Calculated properties

formula & space group & method & remark & result \\
\hline
NaBeAs & P63/mmc & revPBE & - & unit-cell volume (6 atoms) 118.7 Å³ \\
rutile NbO$_2$ & - & HSE06 & - & volume of the unit cell 69.64 Å³; number of atoms in the cell 6 \\
tetragonal Co$_4$Al$_3$Ge & P4/mmm, No. 123 & HSE06 & doubtful & unit cell volume (Z = 1) 92.17 Å³ \\
tetragonal SrSn$_3$Te$_4$ & P4/mmm, No. 123 & r2SCAN+rVV10 & - & cell volume V (Z = 1) 266.0 Å³ \\
RuPtNi4Si6 & I-42m & LDA & - & cell volume (24 atoms) 315.1 Å³ \\
cubic HfZrNiIr & F$\bar{4}$3m, No. 216 & r2SCAN & - & volume of the unit cell (16 atoms) 270.9 Å³ \\
Ca2HfO4 & Pbca & PBE0 & - & volume of the conventional unit cell (28 atoms) 385.8 Å³ \\
CsKAgBiBr6 & F-43m & PBEsol & - & volume of the unit cell (Z = 4) 1388 Å³ \\